First-principles data

Task: estimate the r2SCAN result for Co$_2$Rb$_5$O$_4$ (P$\bar{1}$).
Answer: unit cell volume 504.0 Å³, number of formula units Z 2 and volume per atom 22.91 Å³

Q: What does r2SCAN give for Fe$_6$LaSi$_6$ (P6/mmm)?
A: The unit cell volume is 176.4 Å³ and the number of formula units Z is 1.

Q: What does TM give for AgAu$_4$ (I4/mmm)?
A: The unit cell volume (Z = 2) is 170.1 Å³.

Q: What does HSE06 give for λ-Ta$_2$O$_5$ (Pbam)?
A: The unit cell volume (Z = 2) is 172.1 Å³.

Q: What does r2SCAN+rVV10 give for Sr4GeS5 (I4)?
A: The unit cell volume is 524.6 Å³ and the number of formula units Z is 2.

Q: What does PBEsol give for SnRu (Pm$\bar{3}$m)?
A: The unit cell volume (Z = 1) is 32.64 Å³.

Q: What does PBEsol give for SnGeMo$_2$O$_8$ (Imm2) (remark: not the ground state)?
A: The unit cell volume is 265.3 Å³, the number of formula units Z is 2 and the volume per atom is 11.05 Å³.

Q: What does LDA give for HfSiO4 (Cmmm)?
A: The unit cell volume (Z = 2) is 118.9 Å³.